First-principles data

GGA-PBEsol gives tetragonal NiCo4Mn5 in P4/mmm (remark: doubtful; another spin order may be lower) a net magnetic moment per formula unit of 20.63 μB. r2SCAN+U+rVV10 predicts that trigonal Mn2CuO6 in P-31m has a net magnetic moment per formula unit of 3.00 μB. r2SCAN+U+rVV10 gives monoclinic PaCu3Rb2Cl12 in C2/m a net magnetic moment per formula unit of 0.00 μB. GGA-PBE gives hexagonal AuNi in P-6m2 a net magnetic moment per formula unit of 0.38 μB.